Computed values

* Zr2MnZn6 (space group P-3m1): r2SCAN ΔE_hull 50 meV atom⁻¹, atomization energy per atom 2.85 eV/atom, density of states at the Fermi level 0.52 per eV per atom, bare Sommerfeld coefficient 10.98 mJ/(mol K²), calculated density 7.25 g/cm³
* TaVO4 (space group C2/m): r2SCAN+U 50 K vibrational entropy 5.4 J/(mol K), 100 K vibrational entropy 22.8 J/(mol K), 200 K vibrational entropy 67.2 J/(mol K), 298 K vibrational entropy 106.8 J/(mol K), 600 K vibrational entropy 195.0 J/(mol K), 1000 K vibrational entropy 267.6 J/(mol K)